SrAcCuO₄ (space group Cmcm, orthorhombic) by r²SCAN shifted to the HSE06 gap => long-wavelength limit of the optical refractive index n∞ 2.69, electronic part of the relative permittivity (εel) 7.24, index of refraction n for 589 nm light 3.88, zero-frequency electronic birefringence Δn(0) 0.326, birefringence value (Δn) at λ = 589 nm 1.591, direct optical absorption onset E_onset at 1 μm⁻¹ 1.95 eV
Mg(SH)I (space group P63mc) by r²SCAN+rVV10 shifted to the HSE06 gap => long-wavelength limit of the optical refractive index n∞ 2.02, electronic part of the relative permittivity (εel) 4.08, index of refraction n for 589 nm light 2.08, zero-frequency electronic birefringence Δn(0) 0.003, birefringence value (Δn) at λ = 589 nm 0.005, Abbe number Vd 24
CaHoCuSe3 (space group Cmcm) by r²SCAN shifted to the HSE06 gap => long-wavelength limit of the optical refractive index n∞ 2.62, electronic part of the relative permittivity (εel) 6.84, index of refraction n for 589 nm light 2.85, zero-frequency electronic birefringence Δn(0) 0.055, birefringence value (Δn) at λ = 589 nm 0.071, direct optical absorption onset E_onset at 1 μm⁻¹ 2.52 eV
RbGeVBr6 (space group P312) by r²SCAN+U+rVV10 shifted to the HSE06 gap => long-wavelength limit of the optical refractive index n∞ 2.05, electronic part of the relative permittivity (εel) 4.19, index of refraction n for 589 nm light 1.75, zero-frequency electronic birefringence Δn(0) 0.210, birefringence value (Δn) at λ = 589 nm 0.352, direct optical absorption onset E_onset at 1 μm⁻¹ 1.67 eV
In₄Br₇ (space group R3̄m, rhombohedral) by r²SCAN+rVV10 shifted to the HSE06 gap => long-wavelength limit of the optical refractive index n∞ 2.11, electronic part of the relative permittivity (εel) 4.45, index of refraction n for 589 nm light 2.23, zero-frequency electronic birefringence Δn(0) 0.113, birefringence value (Δn) at λ = 589 nm 0.161, Abbe number Vd 12
CaLaSbTe (space group R3m) by r²SCAN+rVV10 shifted to the HSE06 gap => long-wavelength limit of the optical refractive index n∞ 3.09, electronic part of the relative permittivity (εel) 9.53, index of refraction n for 589 nm light 3.69, zero-frequency electronic birefringence Δn(0) 0.089, birefringence value (Δn) at λ = 589 nm 0.085, direct optical absorption onset E_onset at 1 μm⁻¹ 1.53 eV
ZnNiMnF₆ (space group P3̄1c, trigonal) by r²SCAN+U shifted to the HSE06 gap => long-wavelength limit of the optical refractive index n∞ 1.53, electronic part of the relative permittivity (εel) 2.34, index of refraction n for 589 nm light 1.54, zero-frequency electronic birefringence Δn(0) 0.019, birefringence value (Δn) at λ = 589 nm 0.020, Abbe number Vd 64
K3CeDy3Se8 (space group R-3m) by r²SCAN+rVV10 shifted to the HSE06 gap => long-wavelength limit of the optical refractive index n∞ 2.30, electronic part of the relative permittivity (εel) 5.28, index of refraction n for 589 nm light 2.54, zero-frequency electronic birefringence Δn(0) 0.216, birefringence value (Δn) at λ = 589 nm 0.386, direct optical absorption onset E_onset at 1 μm⁻¹ 2.39 eV
Ba2NbMoN5 (space group Cmc21) by r²SCAN shifted to the HSE06 gap => long-wavelength limit of the optical refractive index n∞ 2.60, electronic part of the relative permittivity (εel) 6.78, index of refraction n for 589 nm light 2.80, zero-frequency electronic birefringence Δn(0) 0.315, birefringence value (Δn) at λ = 589 nm 0.448, direct optical absorption onset E_onset at 1 μm⁻¹ 2.72 eV
C₂₂H₄₀N₁₀O₈ (space group P1̄, triclinic) by r²SCAN+rVV10 shifted to the HSE06 gap => long-wavelength limit of the optical refractive index n∞ 1.68, electronic part of the relative permittivity (εel) 2.84, index of refraction n for 589 nm light 1.72, zero-frequency electronic birefringence Δn(0) 0.215, birefringence value (Δn) at λ = 589 nm 0.244, Abbe number Vd 27
Cs₃SrSn₂Cl₉ (space group P3̄m1, trigonal) by r²SCAN+rVV10 shifted to the HSE06 gap => long-wavelength limit of the optical refractive index n∞ 1.87, electronic part of the relative permittivity (εel) 3.49, index of refraction n for 589 nm light 1.96, zero-frequency electronic birefringence Δn(0) 0.006, birefringence value (Δn) at λ = 589 nm 0.010, Abbe number Vd 11
NaLa₂SbO₆ (space group R3̄, rhombohedral) by r²SCAN shifted to the HSE06 gap => long-wavelength limit of the optical refractive index n∞ 1.94, electronic part of the relative permittivity (εel) 3.78, index of refraction n for 589 nm light 1.98, zero-frequency electronic birefringence Δn(0) 0.054, birefringence value (Δn) at λ = 589 nm 0.057, Abbe number Vd 43
CrPSe (space group P2₁3, cubic) by r²SCAN shifted to the HSE06 gap => long-wavelength limit of the optical refractive index n∞ 3.54, electronic part of the relative permittivity (εel) 12.5, index of refraction n for 589 nm light 4.54, direct optical absorption onset E_onset at 1 μm⁻¹ 2.10 eV, calculated absorption threshold measured from the band-gap energy 0.26 eV, direct optical absorption onset E_onset at 10 μm⁻¹ 2.31 eV
La₃Co₂ScO₉ (space group P3̄m1, trigonal) by r²SCAN+U shifted to the HSE06 gap => long-wavelength limit of the optical refractive index n∞ 2.27, electronic part of the relative permittivity (εel) 5.15, index of refraction n for 589 nm light 2.34, zero-frequency electronic birefringence Δn(0) 0.002, birefringence value (Δn) at λ = 589 nm 0.002, Abbe number Vd 24
PbSnI₄ (space group C2/m, monoclinic) by r²SCAN shifted to the HSE06 gap + SOC => long-wavelength limit of the optical refractive index n∞ 2.62, electronic part of the relative permittivity (εel) 6.87, index of refraction n for 589 nm light 3.04, zero-frequency electronic birefringence Δn(0) 0.094, birefringence value (Δn) at λ = 589 nm 0.271, direct optical absorption onset E_onset at 1 μm⁻¹ 2.10 eV
Tl₂LaP₂S₇ (space group C2/m, monoclinic) by r²SCAN+rVV10 shifted to the HSE06 gap => long-wavelength limit of the optical refractive index n∞ 2.42, electronic part of the relative permittivity (εel) 5.84, index of refraction n for 589 nm light 2.54, zero-frequency electronic birefringence Δn(0) 0.131, birefringence value (Δn) at λ = 589 nm 0.150, Abbe number Vd 15
Cs₂MnS₂ (space group Ibam, orthorhombic) by r²SCAN+rVV10 shifted to the HSE06 gap => long-wavelength limit of the optical refractive index n∞ 1.99, electronic part of the relative permittivity (εel) 3.98, index of refraction n for 589 nm light 2.07, zero-frequency electronic birefringence Δn(0) 0.107, birefringence value (Δn) at λ = 589 nm 0.131, Abbe number Vd 18
Ca3SeO6 (space group R-3) by r²SCAN shifted to the HSE06 gap => long-wavelength limit of the optical refractive index n∞ 1.80, electronic part of the relative permittivity (εel) 3.24, index of refraction n for 589 nm light 1.83, zero-frequency electronic birefringence Δn(0) 0.016, birefringence value (Δn) at λ = 589 nm 0.017, Abbe number Vd 44
As₅Te₇I (space group Cm, monoclinic) by r²SCAN+rVV10 shifted to the HSE06 gap => long-wavelength limit of the optical refractive index n∞ 4.60, electronic part of the relative permittivity (εel) 21.2, index of refraction n for 589 nm light 5.23, zero-frequency electronic birefringence Δn(0) 0.532, birefringence value (Δn) at λ = 589 nm 0.106, direct optical absorption onset E_onset at 1 μm⁻¹ 0.85 eV
NaCuTiS₃ (space group Pnma, orthorhombic) by r²SCAN shifted to the HSE06 gap => long-wavelength limit of the optical refractive index n∞ 2.97, electronic part of the relative permittivity (εel) 8.82, index of refraction n for 589 nm light 3.67, zero-frequency electronic birefringence Δn(0) 0.601, birefringence value (Δn) at λ = 589 nm 1.541, direct optical absorption onset E_onset at 1 μm⁻¹ 1.12 eV
defect chalcopyrite CdAl₂S₄ (space group I4̄, tetragonal) by r²SCAN shifted to the HSE06 gap => long-wavelength limit of the optical refractive index n∞ 2.17, electronic part of the relative permittivity (εel) 4.69, index of refraction n for 589 nm light 2.24, zero-frequency electronic birefringence Δn(0) 0.023, birefringence value (Δn) at λ = 589 nm 0.025, Abbe number Vd 22
Ag₂P₂O₇ (space group C2/m, monoclinic) by r²SCAN shifted to the HSE06 gap => long-wavelength limit of the optical refractive index n∞ 2.32, electronic part of the relative permittivity (εel) 5.38, index of refraction n for 589 nm light 3.66, zero-frequency electronic birefringence Δn(0) 1.009, birefringence value (Δn) at λ = 589 nm 3.150, direct optical absorption onset E_onset at 1 μm⁻¹ 2.17 eV
Cu(IO3)2 (space group P21/m) by r²SCAN+rVV10 shifted to the HSE06 gap => long-wavelength limit of the optical refractive index n∞ 2.03, electronic part of the relative permittivity (εel) 4.13, index of refraction n for 589 nm light 2.08, zero-frequency electronic birefringence Δn(0) 0.174, birefringence value (Δn) at λ = 589 nm 0.188, Abbe number Vd 29 [experiment: Cu(IO3)2 (α, P21): refractive index = 2 (single crystal, at 589 nm, greatest principal value)]
C₇H₁₁N₃O₄ (space group P2₁, monoclinic) by r²SCAN+rVV10 shifted to the HSE06 gap => long-wavelength limit of the optical refractive index n∞ 1.62, electronic part of the relative permittivity (εel) 2.63, index of refraction n for 589 nm light 1.64, zero-frequency electronic birefringence Δn(0) 0.170, birefringence value (Δn) at λ = 589 nm 0.185, Abbe number Vd 46
C₁₄H₁₃NO₆ (space group P1̄, triclinic) by r²SCAN+rVV10 shifted to the HSE06 gap => long-wavelength limit of the optical refractive index n∞ 1.80, electronic part of the relative permittivity (εel) 3.25, index of refraction n for 589 nm light 1.89, zero-frequency electronic birefringence Δn(0) 0.376, birefringence value (Δn) at λ = 589 nm 0.376, direct optical absorption onset E_onset at 1 μm⁻¹ 2.48 eV
Y₂TiS₅ (space group Pnma, orthorhombic) by r²SCAN shifted to the HSE06 gap => long-wavelength limit of the optical refractive index n∞ 3.01, electronic part of the relative permittivity (εel) 9.03, index of refraction n for 589 nm light 3.59, zero-frequency electronic birefringence Δn(0) 0.169, birefringence value (Δn) at λ = 589 nm 0.480, direct optical absorption onset E_onset at 1 μm⁻¹ 1.88 eV
C₁₅H₁₁FN₂O₃S (space group P1̄, triclinic) by r²SCAN+rVV10 shifted to the HSE06 gap => long-wavelength limit of the optical refractive index n∞ 1.83, electronic part of the relative permittivity (εel) 3.35, index of refraction n for 589 nm light 1.90, zero-frequency electronic birefringence Δn(0) 0.488, birefringence value (Δn) at λ = 589 nm 0.584, Abbe number Vd 14
clinopyroxene CaMnGe₂O₆ by r²SCAN+U shifted to the HSE06 gap => long-wavelength limit of the optical refractive index n∞ 1.82, electronic part of the relative permittivity (εel) 3.31, index of refraction n for 589 nm light 1.85, zero-frequency electronic birefringence Δn(0) 0.055, birefringence value (Δn) at λ = 589 nm 0.059, Abbe number Vd 35
PtAl2Br8 (space group C2/m) by r²SCAN+rVV10 shifted to the HSE06 gap => long-wavelength limit of the optical refractive index n∞ 1.88, electronic part of the relative permittivity (εel) 3.54, index of refraction n for 589 nm light 1.93, zero-frequency electronic birefringence Δn(0) 0.194, birefringence value (Δn) at λ = 589 nm 0.230, Abbe number Vd 23
Ca₃(SO₄)₃·2H₂O (space group C2, monoclinic) by r²SCAN shifted to the HSE06 gap => long-wavelength limit of the optical refractive index n∞ 1.61, electronic part of the relative permittivity (εel) 2.59, index of refraction n for 589 nm light 1.62, zero-frequency electronic birefringence Δn(0) 0.024, birefringence value (Δn) at λ = 589 nm 0.025, Abbe number Vd 81
LaAcCrN₄ (space group P2₁/m, monoclinic) by r²SCAN shifted to the HSE06 gap => long-wavelength limit of the optical refractive index n∞ 2.62, electronic part of the relative permittivity (εel) 6.87, index of refraction n for 589 nm light 2.81, zero-frequency electronic birefringence Δn(0) 0.071, birefringence value (Δn) at λ = 589 nm 0.105, Abbe number Vd 10
Na₃Sr₂TcO₆ (space group C2/m, monoclinic) by r²SCAN shifted to the HSE06 gap => long-wavelength limit of the optical refractive index n∞ 2.02, electronic part of the relative permittivity (εel) 4.07, zero-frequency electronic birefringence Δn(0) 0.173, birefringence value (Δn) at λ = 589 nm 1.974, direct optical absorption onset E_onset at 1 μm⁻¹ 1.93 eV